Crystal  Symmetry  Functional  Remark  Result
TaPd2Cu  P4/mmm  r²SCAN+SOC  -  calculated band gap 0.00 eV
Cs2TaF4  #69  DFT (PBEsol)  doubtful: it relaxed to a cell whose proportions differ from the given one's by over 8%  density of states within about 0.4 eV of the Fermi level 0.757 states/eV per atom; highest zone-centre vibration of the computed cell 429.9 cm⁻¹
SbP3O4F4  #1  rVV10  -  lowest optical phonon at the zone centre (negative if imaginary) 49.96 cm⁻¹
Ti8SiC3  R-3m  OFR2  doubtful: it includes the strain energy of another functional's geometry  formation energy -0.51 eV per atom
Rb4Au7Sn2  R-3m  r2SCAN meta-GGA  -  states at Fermi level with spin-orbit coupling 0.25 per eV per atom
Ho6WO12  #148  HSE06 hybrid DFT  4f levels left out  calculated band gap 4.48 eV
Pb2OF2  #137  r2SCAN meta-GGA  -  electrons per atom (filled shells, F 2p) 5.6; band centre from the valence band top (filled shells, F 2p) -3.15 eV
Ba2LaInSe5  #36  r²SCAN+rVV10 and r²SCAN  -  electron Frohlich coupling 1.16; electron polaron binding 25 meV; electron polaron mass 0.30 m_e; mean longitudinal polar phonon 21 meV
La4Pd2Zn2BC  #139  HSE06 hybrid DFT  -  volume 23.4 Å³ per atom
BaCa2Mg2Sn2  #166  r2SCAN meta-GGA  metallic, and in good metals electrons carry most of the heat  bulk over shear modulus 1.34; longitudinal sound speed 4.14 km/s; transverse sound speed 2.53 km/s; mean sound speed 2.80 km/s; Debye temperature 265 K; minimum lattice thermal conductivity 0.52 W/(m K)
K2YbCuCl6  #225  r²SCAN+rVV10  -  absorption of a small sphere in water (400 to 700 nm) 0.42 μm²/μm³; absorption of a small sphere in water (700 to 1350 nm) 0.39 μm²/μm³
Rb2MnV2O7  #136  r²SCAN+U  -  net magnetic moment 0.00 μB per atom